Calculated properties

Formula & Space group & System & Theory & Remark & γ_surf [J m-2] & lab value \\
\hline
LiScGe & P-62m & (30-31) surface plane & DFT (r2SCAN) & - & 1.30 & - \\
AlTi6O3 & I4mm & (001) surface & DFT (r2SCAN) & - & 0.72 & - \\
BaTcO3 & P6_3/mmc & (20-21) surface plane & DFT (r2SCAN) & - & 1.19 & - \\
KLaTe2 & R-3m & (10-11) surface plane & r2SCAN+rVV10 & - & 0.56 & - \\
thulium orthovanadate & I4_1/amd & (100) surface plane, top layer O, then TmVO2 & DFT (r2SCAN) & - & 0.68 & - \\
LuY4Co4Al3 & Cmcm & (001) surface plane & DFT (r2SCAN) & - & 1.53 & - \\
Dy2MgTiO6 & P21/c & (10-1) surface & DFT-PBEsol & - & 1.48 & - \\
fcc metallic lead & - & (331) surface plane & DFT (r2SCAN) & - & 0.33 & Pb (fcc, Fm-3m): mean surface energy 0.61 J/m² (value for 0 K) \\
cubic Laves phase TmAl2 & - & (100) surface plane, top layer a half-occupied layer of Tm, then 2 Al & DFT (r2SCAN) & - & 1.54 & - \\
Ni2Sn & P63/mmc & (10-12) surface, no spin & DFT-PBEsol & - & 1.35 & - \\
half-Heusler ScPtSb & - & (100) surface plane & DFT (r2SCAN) & - & 1.40 & - \\
NbPt7B & P4/mcc & (001) surface plane & r2SCAN+rVV10 & - & 1.76 & - \\
OsBeSi & Fdd2 & (100) surface plane & DFT (r2SCAN) & - & 2.50 & - \\
Ta2Nb2C3 & R-3m & (10-11) surface, 10.7 Å film & DFT (r2SCAN) & doubtful: the cells may differ in a second way, such as a distortion that only some of them made, so their differences needn't come from the stated change & 3.03 & - \\
NiAg2Zn5 & I4/mmm & (100) surface plane, t_film = 10.0 Å & DFT-PBEsol & - & 1.24 & - \\
La2Pd17 & R-3m & (21-31) surface plane & DFT (r2SCAN) & - & 1.51 & - \\